With r2SCAN+rVV10, we obtain for BiZn2RhO5 [Cmcm] a unit cell volume (Z = 4) of 402.5 Å³. With r²SCAN, we obtain for LaSc2Pt2 intermetallic [I4/mmm] a unit cell volume of 228.7 Å³ and a number of formula units Z of 2. Calculations on Mg6RhAg intermetallic [I4/mmm] with HSE yield a unit cell volume of 309.5 Å³, a number of formula units Z of 2 and a volume per atom of 19.35 Å³. Calculations on KScSTe [R3m] with MACE-MPA-0+D3(BJ) (machine-learned potential) yield a unit cell volume (hexagonal axes) of 318.0 Å³ and a number of formula units Z of 3. Calculations on Ba4Ge2Te5Se3 [P1] with r2SCAN+rVV10 yield a unit cell volume of 487.5 Å³ and a number of atoms in the cell of 14. Calculations on LiYSF2 [Amm2] with r²SCAN yield a unit cell volume of 420.3 Å³, a number of atoms in the cell of 30 and a volume per atom of 14.01 Å³. With MS2, we obtain for In [Im-3m] a unit cell volume of 50.72 Å³ and a number of atoms in the cell of 2. Calculations on PdPt2In2Sn intermetallic [Cmmm] with r2SCAN+rVV10 yield a unit cell volume of 243.2 Å³, a number of atoms in the cell of 12 and a volume per atom of 20.27 Å³. With GGA-PBE, we obtain for CdSnSeTe [P3m1] a unit cell volume (4 atoms) of 138.6 Å³. Calculations on AlAgF6 (aluminum silver fluoride) [R-3] with AM05 yield a unit cell volume (hexagonal axes) of 286.5 Å³, a number of atoms in the cell of 24 and a volume per atom of 11.94 Å³. Calculations on C18H14O2S2 [P-1] with rVV10 yield a unit cell volume (Z = 1) of 367.9 Å³ and a volume per atom of 10.22 Å³. Calculations on OsPt8Ga7Sn8 intermetallic [F-43m] with r²SCAN yield a unit cell volume of 1904 Å³ and a number of atoms in the cell of 96. Calculations on Ir2NiCuAl8 intermetallic [C222] with GGA-PBE yield a unit cell volume (24 atoms) of 366.7 Å³. Calculations on ZnCoF5 (zinc cobalt fluoride) [C2/c] with r2SCAN+U yield a unit cell volume of 339.4 Å³ and a number of formula units Z of 4. Calculations on NbNiAl2 intermetallic [I-4m2] with GGA-PBE yield a unit cell volume of 118.6 Å³, a number of atoms in the cell of 8 and a volume per atom of 14.83 Å³. Calculations on wurtzite MgSe with r2SCAN+rVV10 yield a unit cell volume (4 atoms) of 104.2 Å³. With r2SCAN+rVV10, we obtain for SnI3 (tin iodide) [R-3c] a unit cell volume (hexagonal axes) of 957.1 Å³ and a number of atoms in the cell of 24. Calculations on AgCuSn intermetallic [I4mm] with GGA-PBEsol yield a unit cell volume of 103.5 Å³ and a number of atoms in the cell of 6. Calculations on Ca5Si2O8(O2) [P21/c] with HSE yield a unit cell volume (Z = 2) of 469.5 Å³. With OFR2, we obtain for BaIrPb [P4/nmm] a unit cell volume (6 atoms) of 171.9 Å³. Calculations on pyrochlore Yb2Ti2O7 with rev-vdW-DF2 yield a unit cell volume (88 atoms) of 1018 Å³. Calculations on Al3BO6 [P-1] with r²SCAN yield a unit cell volume (Z = 2) of 164.0 Å³. Calculations on Ba2CaSeO6 [Fm-3m] with r²SCAN yield a unit cell volume of 552.0 Å³ and a number of atoms in the cell of 40. Calculations on AgSr2Br5 (silver strontium bromide) [C2/c] with r²SCAN yield a unit cell volume (32 atoms) of 963.1 Å³ and a volume per atom of 30.10 Å³. Calculations on Sn12PoS23 [P1] with HSE06+D3 yield a unit cell volume of 801.4 Å³, a number of formula units Z of 1 and a volume per atom of 22.26 Å³. With r²SCAN, we obtain for Hf4Fe3Ir intermetallic [Pmmm] a unit cell volume (Z = 1) of 128.6 Å³. With r²SCAN, we obtain for Fe3Ni [P4/mmm] a unit cell volume of 46.20 Å³ and a number of atoms in the cell of 4. With r2SCAN+rVV10, we obtain for AgZnBSe3 [Cc] a unit cell volume (Z = 8) of 937.9 Å³. Calculations on Ca2BN2Cl [Pnma] with GGA-PBEsol yield a unit cell volume of 399.4 Å³, a number of atoms in the cell of 24 and a volume per atom of 16.64 Å³. Calculations on Cd4ZnS2Te3 [R3m] with PET-OMat-S (machine-learned potential) yield a unit cell volume (hexagonal axes) of 921.4 Å³ and a number of formula units Z of 3. Calculations on W2NiAl3 intermetallic [R-3m] with GGA-PBEsol yield a unit cell volume (hexagonal axes, Z = 3) of 243.5 Å³. With r2SCAN+U, we obtain for Cu8Cr4Ge7O24 [P-3m1] a unit cell volume (Z = 1) of 445.1 Å³.